DFT results

| compound | space group | case | theory | mixing energy [meV atom⁻¹] | regular-solution interaction parameter [eV per shared site] | calculated density [g cm⁻³] | excess volume relative to Vegard's law [%] |
|---|---|---|---|---|---|---|---|
| GaxSc1−xTaO4 (x = 0.65) | P2/c | random substitutional alloy | r²SCAN | 8.3 | 0.219 | 7.72 | 0.0 |